r²SCAN+U predicts that CeNdO₂Cl₂ (space group P4mm, tetragonal) has a net magnetisation (Nd-4f moments not included) of 1 μB per formula unit and a μ0M excluding Nd 4f moments of 0.10 T.